Simulation summary

| Crystal | Symmetry | Theory | Unit cell volume [Å³] | Number of atoms in the cell |
|---|---|---|---|---|
| Ga12 Mn1 Y4 | Im-3m | r²SCAN | 630.7 | 34 |